formula, space group, functional, remark, result
orthorhombic BSeCl, Amm2, HSE06+D3, -, a-axis lattice constant 3.202 Å; lattice parameter b 7.567 Å; lattice parameter c 6.510 Å; D_calc 2.636 g/cc; ⟨dNN⟩ 1.799 Å; minimum first-shell coordination distance d_min of Se 1.961 Å
orthorhombic ScGaO3, Pnma, r2SCAN, -, scandium 3d occupation number per atom 1.1; Sc 3d-band center vs. VBM (occupied states) -2.27 eV; gallium 4s occupation number per atom 0.5; Ga 4s-band center vs. VBM (occupied states) -5.61 eV; gallium 4p occupation number per atom 0.7; Ga 4p-band center vs. VBM (occupied states) -3.45 eV
rhombohedral Na3Co3MnO8, R-3m, r²SCAN+U, without scattering by spins, "a-axis lattice thermal conductivity κ_lat at 300 K (r2SCAN+U, phonon BTE) 20.47 W/m·K; b-axis lattice thermal conductivity κl at T = 300 K from Boltzmann transport theory at the r²SCAN+U level 20.47 W/m·K; c-axis lattice thermal conductivity at 300 K from the Boltzmann transport equation with r2SCAN+U 5.64 W/m·K; lattice thermal conductivity along the most conductive direction at 300 K (BTE, r2SCAN+U) 20.47 W/m·K; κl,avg (300 K, isotopically pure, BTE, r²SCAN+U) 15.54 W/m·K"
hexagonal titanium (Ti), P6/mmm, r2SCAN, -, wavenumber of the lowest-lying optical phonon at the Brillouin zone centre (negative if imaginary) 153.7 cm⁻¹